Calculated properties

When a (110)-oriented CuRbO surface [I4/mmm, #139] (outermost layer 2 Rb, subsurface CuO₂) is calculated with r²SCAN, the azimuthally averaged tensile surface stress is 0.6 N/m.

We ran r²SCAN on a (110)-oriented Ni₅Pr₂B₄ surface [C2/m, #12] (outermost layer B, subsurface Ni) and found that its γ_surf is 1.74 J m-2.